DFT results

formula	space group	theory	result
Na2TaNbO6	P4/mmm	LDA	unit cell volume (10 atoms) 120.3 Å³; volume per atom 12.03 Å³
TaPt2Be	P4/mmm	r2SCAN	unit cell volume (4 atoms) 54.76 Å³
MgCd4Te5	R3m	PET-MAD-S 1.6 (machine-learned potential)	unit cell volume (hexagonal axes) 1047 Å³; number of formula units Z 3; volume per atom 34.89 Å³
SrMnGeO5	C2/m	r²SCAN+U	unit cell volume (Z = 4) 371.8 Å³; volume per atom 11.62 Å³
La2YbH8	Immm	r2SCAN	unit cell volume (Z = 2) 249.5 Å³
silver indium telluride (AgInTe2)	P-4m2	PBE+D3(BJ)	unit cell volume 133.8 Å³; number of atoms in the cell 4
Ti2CoIrSb2	P-4m2	r2SCAN	unit cell volume 108.4 Å³; number of formula units Z 1; volume per atom 18.07 Å³
Er3Ni3Sb4	I-43d	PBE	unit cell volume 840.0 Å³; number of formula units Z 4
Fe5Ir3	Im-3m	r2SCAN	unit cell volume (16 atoms) 211.4 Å³; volume per atom 13.21 Å³
niobium subcarbide (Nb2C)	Pnma	PBEsol	unit cell volume (12 atoms) 165.0 Å³
InTi4N3	P63/mmc	r2SCAN	unit cell volume 189.0 Å³; number of formula units Z 2; volume per atom 11.81 Å³
Ag2BiO3	Pnn2	HSE06	unit cell volume (24 atoms) 366.7 Å³
In2O3	P-4m2	AM05+U	unit cell volume (5 atoms) 70.92 Å³
Bi12GeO20	I23	BEEF-vdW	unit cell volume (66 atoms) 1123 Å³
ScZrRu2	Fm-3m	r2SCAN	unit cell volume 268.0 Å³; number of formula units Z 4
SrNbNiAs2	I-4m2	PBEsol	unit cell volume (Z = 2) 200.9 Å³; volume per atom 20.09 Å³